alpha-HfSrSe$_{3}$ was studied in r2SCAN + SOC, where its SOC-induced valence-band spin splitting equals 0.00 meV, its k-linear spin-splitting coefficient of the valence band equals 0.00 eV Å, its spin splitting Δ$_{CB}$ equals 0.00 meV and its conduction-band spin-splitting coefficient α equals 0.00 eV Å.
MgCdHgZnS4 (Pm) was studied in PBEsol, where its unit-cell parameter a equals 5.667 Å, its lattice constant b equals 4.007 Å, its c-axis lattice parameter equals 8.038 Å, its mass density equals 4.830 g/cm^3, its ⟨d$_{NN}$⟩ equals 2.405 Å and its interaxial angle β in the conventional cell equals 90.00 degrees.
orthorhombic Pd$_{3}$S (Cmcm, No. 63) was studied in r2SCAN, where its intraband plasma frequency Ω$_{p}$ equals 2.8 eV, its rms Fermi velocity √⟨v_F²⟩ equals 0.46 ×10⁶ m/s, its DOS at E$_{F}$ summed over both spin channels equals 0.22 per eV per atom, its electron–phonon coupling constant λ equals 0.20, its λ$_{tr}$ equals 0.20 and its phonon energy ħω where cumulative λ$_{tr}$(ω) reaches λ$_{tr}$/2 equals 13 meV.
rhombohedral ordered ZnS$_{0.75}$Te$_{0.25}$ (R3m, No. 160) was studied in PBEsol, where its softest optical mode frequency at q = 0 (negative if unstable) equals 39.25 cm^-1.
Within r2SCAN shifted to the HSE06 gap, triclinic RbRuHF$_{6}$ (P1, No. 1) is found to have a static refractive index n(0) of 1.53, an ion-clamped dielectric constant of 2.35, an index of refraction at 589 nm of 1.55, a long-wavelength birefringence of 0.110, a birefringence Δn at 589 nm of 0.119 and a direct absorption onset at α = 1 μm⁻¹ of 4.01 eV.
monoclinic Sn$_{2}$PtMg (P2$_{1}$/m, No. 11) was studied in r2SCAN, where its width of the hyperbolic region equals 0.00 eV and its interband ε$_{2}$ averaged over 800–2500 nm equals 42.
Within r2SCAN, Zr3O3N2 (Cm) (at 300 K) is found to have a median mean free path Λ of thermal energy carriers of 93 nm, a median group velocity of heat-carrying phonons of 3.7 km s⁻¹ and a median lifetime of heat-carrying phonons of 21 ps.
ScRu4Ga3 (Pmmm) was studied in r2SCAN, where its real dielectric function ε$_{1}$(633 nm) equals 1.3 and its imaginary permittivity ε″ at 633 nm equals 8.7.